{"compound": "CrSi", "space_group": "P213", "method": "r²SCAN", "cell volume V (Z = 4) [Å³]": 98.72, "volume per atom [Å³]": 12.34}
{"compound": "SrTiPd2Al", "space_group": "I-4m2", "method": "r²SCAN", "cell volume V [Å³]": 205.0, "number of atoms in the cell": 10, "volume per atom [Å³]": 20.50}
{"compound": "LaScInN3", "space_group": "Imm2, no. 44", "method": "r²SCAN", "cell volume V [Å³]": 179.3, "number of atoms in the cell": 12}
{"compound": "IrCo5", "space_group": "P-62m, no. 189", "method": "r2SCAN+rVV10", "cell volume V (Z = 1) [Å³]": 67.76}
{"compound": "PdPtNi3GeSi3", "space_group": "Pm, no. 6", "method": "vdW-DF2", "cell volume V [Å³]": 131.7, "number of formula units Z": 1}
{"compound": "Pd5Cu4", "space_group": "I4/mmm, no. 139", "method": "EAM (force field)", "cell volume V (Z = 2) [Å³]": 245.3}
{"compound": "In3Te4", "space_group": "R-3m, no. 166", "method": "r2SCAN+rVV10", "cell volume V (hexagonal axes) [Å³]": 650.6, "number of atoms in the cell": 21, "volume per atom [Å³]": 30.98}
{"compound": "Mn2Co3Al", "space_group": "Cmmm", "method": "BEEF-vdW", "cell volume V [Å³]": 139.8, "number of formula units Z": 2}
{"compound": "CsAu2P", "space_group": "Cmcm, no. 63", "method": "GGA-PBEsol", "cell volume V [Å³]": 490.8, "number of formula units Z": 4}
{"compound": "NiHfO3", "space_group": "R3c, no. 161", "method": "SevenNet-l3i5 (machine-learned potential)", "cell volume V (hexagonal axes, 30 atoms) [Å³]": 342.9}
{"compound": "K3NaCu4Se4", "space_group": "Pmm2, no. 25", "method": "optB86b-vdW", "cell volume V [Å³]": 312.0, "number of formula units Z": 1, "volume per atom [Å³]": 26.00}
{"compound": "bct Si", "space_group": "I4/mmm, no. 139", "method": "r²SCAN", "cell volume V [Å³]": 170.8, "number of atoms in the cell": 8}
{"compound": "MnRh3Ga4", "space_group": "I4/mmm, no. 139", "method": "r²SCAN", "cell volume V (Z = 2) [Å³]": 219.0, "volume per atom [Å³]": 13.69}
{"compound": "Ta6Cd3Ag", "space_group": "Amm2, no. 38", "method": "r²SCAN", "cell volume V (20 atoms) [Å³]": 373.4}
{"compound": "Ba2BiNbO6", "space_group": "P4/mmm, no. 123", "method": "GGA-PBE", "cell volume V (Z = 1) [Å³]": 162.6, "volume per atom [Å³]": 16.26}
{"compound": "SnGeSi10", "space_group": "Pm, no. 6", "method": "GGA-PBEsol", "cell volume V [Å³]": 255.7, "number of formula units Z": 1, "volume per atom [Å³]": 21.31}
{"compound": "TaNb5WBi", "space_group": "Pmm2, no. 25", "method": "r²SCAN", "cell volume V [Å³]": 147.8, "number of atoms in the cell": 8}
{"compound": "BaNbNO2", "space_group": "P4mm, no. 99", "method": "GGA-PBEsol", "cell volume V (5 atoms) [Å³]": 70.74, "volume per atom [Å³]": 14.15}
{"compound": "Fr4CuBr3", "space_group": "Cmmm, no. 65", "method": "PET-MAD-S 1.6+D3(BJ) (machine-learned potential)", "remark": "doubtful: it relaxed to a cell whose proportions differ from the given one's by over 8%", "cell volume V [Å³]": 761.4, "number of formula units Z": 2, "volume per atom [Å³]": 47.58}
{"compound": "ZnCd4S4Se", "space_group": "Cm, no. 8", "method": "GGA-PBE", "cell volume V [Å³]": 514.1, "number of formula units Z": 2}
{"compound": "LiZn2ReN4", "space_group": "Pmn2_1, no. 31", "method": "GGA-PBE", "cell volume V [Å³]": 198.6, "number of formula units Z": 2}
{"compound": "Re3B", "space_group": "Cmcm, no. 63", "method": "r²SCAN", "cell volume V (Z = 4) [Å³]": 197.0, "volume per atom [Å³]": 12.31}
{"compound": "LaPtGeSi2", "space_group": "I4mm, no. 107", "method": "r²SCAN", "cell volume V [Å³]": 190.7, "number of formula units Z": 2}
{"compound": "La2O3", "space_group": "R-3, no. 148", "method": "BEEF-vdW", "cell volume V (hexagonal axes) [Å³]": 577.9, "number of formula units Z": 6}
{"compound": "PdAl4Si", "space_group": "R-3m, no. 166", "method": "r²SCAN", "cell volume V (hexagonal axes) [Å³]": 314.6, "number of atoms in the cell": 18}
{"compound": "Ag2In2STe3", "space_group": "C2, no. 5", "method": "GGA-PBEsol", "cell volume V [Å³]": 486.7, "number of formula units Z": 2}
{"compound": "Sc7Ge2Te2", "space_group": "Imm2", "method": "GGA-PBEsol", "cell volume V [Å³]": 475.9, "number of formula units Z": 2, "volume per atom [Å³]": 21.63}
{"compound": "LaNiPdSn2", "space_group": "P4/nmm", "method": "r²SCAN", "cell volume V (10 atoms) [Å³]": 213.4}
{"compound": "Rb2Zn3(SeO3)4", "space_group": "P2_1/c, no. 14", "method": "optB86b-vdW", "cell volume V (Z = 4) [Å³]": 1451}
{"compound": "wurtzite BN", "method": "r²SCAN", "cell volume V [Å³]": 23.65, "number of atoms in the cell": 4}
{"compound": "Os4O5", "space_group": "Cmcm, no. 63", "method": "r²SCAN", "cell volume V [Å³]": 438.3, "number of atoms in the cell": 36}
{"compound": "CsTiNbO5", "space_group": "C2/m, no. 12", "method": "r²SCAN", "cell volume V [Å³]": 502.4, "number of atoms in the cell": 32, "volume per atom [Å³]": 15.70}